Simulation summary

the Ca-Pt-In-Sn compound Ca3PtIn3Sn2 in P-62m, #189 was studied in r²SCAN, where its unit cell volume equals 226.4 Å³, its number of atoms in the cell equals 9 and its volume per atom equals 25.16 Å³. YFe2Al2B (yttrium iron aluminum boride) in P4/mmm, #123 was studied in r²SCAN, where its unit cell volume equals 88.02 Å³ and its number of atoms in the cell equals 6. LiMgAlH6 in P321 was studied in r²SCAN, where its volume of the unit cell (Z = 3) equals 237.9 Å³. GeTiO3 in R-3 was studied in GGA-PBE, where its cell volume V (hexagonal axes) equals 470.2 Å³, its number of atoms in the cell equals 30 and its volume per atom equals 15.67 Å³. Sr4Pd8Bi3Sb (strontium palladium bismuth antimonide) in Fmm2, #42 was studied in PET-OMAD-S (machine-learned potential), where its cell volume equals 1512 Å³ and its number of atoms in the cell equals 64. ThMn2GeC in Cmcm, #63 was studied in r²SCAN, where its unit-cell volume equals 326.8 Å³ and its number of formula units Z equals 4. Within r2SCAN+rVV10, the Zr-Zn compound ZrZn in R-3m, #166 is found to have a unit cell volume (hexagonal axes, Z = 30) of 1078 Å³ and a volume per atom of 17.96 Å³. Within r2SCAN+D3(BJ)-ATM, silica in P2_1/c, #14 is found to have a unit cell volume (24 atoms) of 325.8 Å³. Within GGA-PBE, B2 GdRh is found to have a volume of the conventional unit cell of 41.52 Å³ and a number of formula units Z of 1. chalcopyrite AgTlSe2 was studied in LDA, where its unit-cell volume (Z = 4) equals 444.5 Å³. Within r2SCAN+D4, paraelectric antimony sulfoiodide is found to have a conventional cell volume of 367.1 Å³ and a number of atoms in the cell of 12. Within GGA-PBE, Mn4CoPtNi2 in P4mm is found to have a unit cell volume (Z = 1) of 103.9 Å³.